Computed values

## Ge2Hg3K2Te8 (No. 5)
r2SCAN+rVV10 results
E_f: -0.4 eV/atom

## Y5ScN6 (C2/m)
rev-vdW-DF2 results
remark: doubtful: it includes the strain energy of another functional's geometry
E_f: -2.0 eV/atom

## BaFNaTe (No. 129)
PBEsol results
E_f: -2.2 eV/atom

## AlB2 (No. 191)
r2SCAN results
E_f: 0.0 eV/atom
measured: formation enthalpy = -66.94 kJ/mol, or -0.2313 eV/atom (298 K)

## Ca2Pd3Si2 (C2/m)
r2SCAN results
E_f: -0.8 eV/atom

## KIn2Sn3 (P-3m1)
r2SCAN+rVV10 results
E_f: -0.1 eV/atom

## CGa2S (No. 122)
OFR2 results
E_f: -0.3 eV/atom

## Ge3Pb4Si (No. 25)
PBEsol results
E_f: 0.3 eV/atom

## CaPtRhSi2 (No. 119)
r2SCAN results
E_f: -1.0 eV/atom

## Cu2MgS2SeSiTe (No. 1)
PBEsol results
E_f: -0.5 eV/atom

## S3SiTe3Y8 (No. 166)
r2SCAN+rVV10 results
E_f: -1.7 eV/atom

## Cl6GeTl2Zn (No. 148)
r2SCAN+rVV10 results
E_f: -1.2 eV/atom

## AgBaS2SeY (No. 63)
PBEsol results
E_f: -1.6 eV/atom

## LaMgNiSi2 (No. 119)
r2SCAN results
E_f: -0.6 eV/atom

## B19 PdTi
r2SCAN-L results
E_f: -0.5 eV/atom

## Ag2Br8TlZr (No. 10)
r2SCAN+rVV10 results
E_f: -0.9 eV/atom